DFT results

NbVO₅ (Cm) by PET-OMat-S (machine-learned potential) => unit cell volume (14 atoms) 192.9 Å³
Mg2PbP2 (P-4m2) by MACE-MPA-0 (machine-learned potential) => unit cell volume (5 atoms) 110.3 Å³, volume per atom 22.06 Å³
Cd₂Si₂Sb₃P (C2) by DFT (PBEsol) => unit cell volume 436.0 Å³, number of formula units Z 2
C40 NbSi₂ (P6₂22) by DFT (LDA) => unit cell volume (Z = 3) 127.4 Å³, volume per atom 14.16 Å³
CaSiN₂ (I4̄2d) by PBEsol+D3(BJ) => unit cell volume 186.2 Å³, number of formula units Z 4, volume per atom 11.64 Å³
Co₈Sn (I4/mmm) by MACE-MPA-0 (machine-learned potential) => unit cell volume (Z = 2) 214.8 Å³
AgIn₂Se₄ (P4̄2m) by r2SCAN+rVV10 => unit cell volume (Z = 1) 195.5 Å³
Ruddlesden-Popper Ba₂PbO₄ by PET-OMAD-S (machine-learned potential) => unit cell volume (14 atoms) 247.0 Å³
ZrFeCoGa (F4̄3m) by PET-OMat-S (machine-learned potential) => unit cell volume (16 atoms) 220.7 Å³
ThZnPN (R3̄m) by DFT (r2SCAN) => unit cell volume (hexagonal axes) 437.3 Å³, number of atoms in the cell 24, volume per atom 18.22 Å³
BaSrLi₄ (Immm) by DFT (r2SCAN) => unit cell volume 440.0 Å³, number of atoms in the cell 12
TiAg (Pm-3m) by EAM (force field) => unit cell volume (2 atoms) 35.74 Å³
K₂TaNbO₆ (Amm2) by MACE-MPA-0 (machine-learned potential) => unit cell volume 267.7 Å³, number of formula units Z 2
GaAlP₂ (P4̄m2) by DFT (PBE) => unit cell volume (8 atoms) 169.7 Å³, volume per atom 21.21 Å³
Mn₅Ru (Amm2) by hybrid DFT (HSE06) (remark: doubtful: it relaxed to a cell whose proportions differ from the given one's by over 8%) => unit cell volume (12 atoms) 129.5 Å³, volume per atom 10.79 Å³
Cr₃B₂ (P4/mbm) by DFT (PBE) => unit cell volume (Z = 2) 89.40 Å³
InGaAlN₃ (P3m1) by DFT (PBEsol) => unit cell volume (Z = 1) 74.31 Å³, volume per atom 12.39 Å³
Y₄BeI₅ (C2/m) by r2SCAN+rVV10 => unit cell volume 648.6 Å³, number of atoms in the cell 20
NiZnGa₄ (I4/mcm) by DFT (PBEsol) => unit cell volume 362.2 Å³, number of formula units Z 4, volume per atom 15.09 Å³
GeSe2 (P6222) by PET-OMat-S (machine-learned potential) => unit cell volume (9 atoms) 324.3 Å³
Na3AgAu2Se3 (Pnma) by r2SCANh => unit cell volume (Z = 4) 936.7 Å³, volume per atom 26.02 Å³
In6AlGaAs4Sb4 (Pm) by DFT (PBE) => unit cell volume 498.5 Å³, number of formula units Z 1
zinc-blende InN by PET-MAD-S 1.6 (machine-learned potential) => unit cell volume 124.7 Å³, number of atoms in the cell 8
MgCd₂Hg₂S₅ (I4̄m2) by DFT (PBEsol) => unit cell volume 489.7 Å³, number of formula units Z 2